First-principles data

compound  space group  system  theory  result
Y2ScInN4  P4/mmm  +1.5% biaxial strain in the (001) plane  GGA-PBEsol  lowest zone-centre optic mode frequency (negative when imaginary) -211.0 1/cm
monoclinic Rb2Tl2PbBr6  C2/m, monoclinic  -  r2SCAN+rVV10  hole effective mass along a direction 2° from [101] 0.66 mₑ; hole effective mass along b 2.0 mₑ; hole effective mass along a direction 4° from [10−1] 10 mₑ
tetragonal LiAl2PN4  I-42m, tetragonal  -  r²SCAN  me* in the ab plane 0.41 mₑ; conduction-band effective mass along c 0.40 mₑ
orthorhombic MnPtZn4  Cmmm, orthorhombic  -  r²SCAN  avg. Bader vol. (Mn) 11.2 Å³; avg. Bader vol. (Pt) 20.8 Å³; avg. Bader vol. (Zn) 13.3 Å³
monoclinic YBC  C2/m, monoclinic  -  r²SCAN  interband part of Im ε(ω) at a photon energy of 3 eV 5.9; interband part of Im ε(ω) at a photon energy of 5 eV 4.6
K2LiBiCl6  P21/c  -  r2SCAN+rVV10  shortest Li–Cl bond length 2.54 Å; shortest Bi–Cl bond length 2.70 Å; shortest K–Cl bond length 3.11 Å
monoclinic Ba2CaAl2As4  C2/m, monoclinic  -  r2SCAN and r2SCAN+rVV10  max. polar LO freq. 388 1/cm
orthorhombic SrAg2Zn10  Fmmm, orthorhombic  -  r²SCAN  plasma frequency 5.97 eV; rms electron group velocity at EF 7.80 ×10⁵ m/s; product of resistivity and mean free path 11.8 ×10⁻¹⁶ Ω m²; smallest intraband plasma frequency 5.19 eV; maximum plasma energy ħω_p 6.92 eV; product of bulk resistivity and mean free path (ρ0λ) along the optimal axis 9.64 ×10⁻¹⁶ Ω m²